DFT results

formula, symmetry, case, functional, result
HfZrVSe₆, #149, -, PBEsol+DMFT, largest lasting moment of a d shell in the paramagnet 1.345 μB; largest instantaneous moment of a d shell 2.095 μB; mass enhancement of the quasiparticles 2.139
CuPt-ordered GaAs₀.₅P₀.₅, #160, -, r2SCAN meta-GGA, volume 21.5 Å³/atom
Mg₃Mn₂O₈, #64, -, r2SCAN+U, rms displacement along one axis at 0 K (Mg) 0.051 Å; rms displacement along one axis at 0 K (Mn) 0.037 Å; rms displacement along one axis at 0 K (O) 0.056 Å
ZnMnWO₆, #102, -, r2SCAN+U, bulk modulus 212 GPa
Ta₄FeCu₃, #123, -, GGA-PBEsol, bulk modulus 205 GPa
CaSc₂O₄, #62, -, PBE0, calculated band gap 5.96 eV
NbFeBe, Imma, -, r2SCAN meta-GGA, density 7.04 g/cm³; energy above competing phases 38 meV/atom; cohesive energy 5.08 eV/atom; states at Fermi level 0.67 per eV per atom
(110)-oriented IrNiO₄ surface, #109, 6.6 Å thick film, r2SCAN meta-GGA, calculated band gap 0.00 eV